With GGA-PBEsol, we obtain for ordered Zr₀.₅Ti₀.₅Co (Fm3̄m) a volume of the conventional unit cell of 225.5 Å³ and a number of atoms in the cell of 16.
With r²SCAN, we obtain for MoSi₈TaW₂ (Cmmm) a cell volume V of 327.7 Å³, a number of formula units Z of 2 and a volume per atom of 13.65 Å³.